When Sr4ZnGa3 (Pmm2, orthorhombic) is calculated with r2SCAN, the Vzz(Zn) is -7.31 ×10²¹ V/m², the asymmetry parameter of the electric field gradient at Zn is 0.03, the magnitude of CQ(Zn) is 21.5 MHz and the highest ν_NQR(Zn) is 6.46 MHz. We ran r2SCAN on Na2LaReN4 (Pmn21, orthorhombic) and found that its Vzz(Na) is -1.02 ×10²¹ V/m², its asymmetry parameter of the electric field gradient at Na is 0.75, its magnitude of CQ(Na) is 2.57 MHz, its highest ν_NQR(Na) is 1.40 MHz, its Vzz(La) is -6.20 ×10²¹ V/m² and its asymmetry parameter of the electric field gradient at La is 0.70. We ran r2SCAN+rVV10 on K3Np3HfS8 (R-3m, rhombohedral) and found that its Vzz(K) is -1.85 ×10²¹ V/m², its asymmetry parameter of the electric field gradient at K is 0.09, its magnitude of CQ(K) is 2.70 MHz, its highest ν_NQR(K) is 1.35 MHz, its Vzz(Hf) is 1.73 ×10²¹ V/m² and its asymmetry parameter of the electric field gradient at Hf is 0.00. We ran r2SCAN on Hf9In2Ga (P4/mmm) and found that its Vzz(In) is 0.49 ×10²¹ V/m², its asymmetry parameter of the electric field gradient at In is 0.00, its magnitude of CQ(In) is 9.17 MHz, its highest ν_NQR(In) is 1.53 MHz, its Vzz(Ga) is -0.71 ×10²¹ V/m² and its asymmetry parameter of the electric field gradient at Ga is 0.00. When Tl2CuCdCl5 (Cmc21, orthorhombic) is calculated with r2SCAN+rVV10, the Vzz(Cu) is 7.66 ×10²¹ V/m², the asymmetry parameter of the electric field gradient at Cu is 0.16, the magnitude of CQ(Cu) is 40.8 MHz, the highest ν_NQR(Cu) is 20.5 MHz, the Vzz(Cd) is 2.69 ×10²¹ V/m² and the asymmetry parameter of the electric field gradient at Cd is 0.32. We ran r2SCAN+rVV10 on KEu2Cl6 (P-31m) and found that its Vzz(K) is 0.46 ×10²¹ V/m², its asymmetry parameter of the electric field gradient at K is 0.00, its magnitude of CQ(K) is 0.666 MHz, its highest ν_NQR(K) is 0.333 MHz, its Vzz(Cl) is -2.93 ×10²¹ V/m² and its asymmetry parameter of the electric field gradient at Cl is 0.09. When LaAu3Sb2 (P-1, triclinic) is calculated with r2SCAN, the Vzz(La) is 3.65 ×10²¹ V/m², the asymmetry parameter of the electric field gradient at La is 0.78, the magnitude of CQ(La) is 18.2 MHz and the highest ν_NQR(La) is 3.65 MHz. When RhPt4Cu5 (P-1, triclinic) is calculated with r2SCAN, the Vzz(Rh) is 3.73 ×10²¹ V/m² and the asymmetry parameter of the electric field gradient at Rh is 0.69. We ran r2SCAN on SrAg8Zn4 (I4/mmm) and found that its Vzz(Sr) is 0.91 ×10²¹ V/m², its asymmetry parameter of the electric field gradient at Sr is 0.00, its magnitude of CQ(Sr) is 6.71 MHz, its highest ν_NQR(Sr) is 1.12 MHz, its Vzz(Zn) is -2.16 ×10²¹ V/m² and its asymmetry parameter of the electric field gradient at Zn is 0.61. We ran r2SCAN on K2BaOsO5 (Immm, orthorhombic) and found that its Vzz(K) is -2.92 ×10²¹ V/m², its asymmetry parameter of the electric field gradient at K is 0.26, its magnitude of CQ(K) is 4.25 MHz, its highest ν_NQR(K) is 2.15 MHz, its Vzz(Ba) is 14.1 ×10²¹ V/m² and its asymmetry parameter of the electric field gradient at Ba is 0.12. When C10H24GaN3 (P-1, triclinic) is calculated with r2SCAN+rVV10, the Vzz(Ga) is 18.7 ×10²¹ V/m², the asymmetry parameter of the electric field gradient at Ga is 0.30, the magnitude of CQ(Ga) is 77.5 MHz and the highest ν_NQR(Ga) is 39.3 MHz. When Na2Cu2TeSe (P-6m2) is calculated with r2SCAN, the Vzz(Se) is -14.2 ×10²¹ V/m² and the asymmetry parameter of the electric field gradient at Se is 0.00.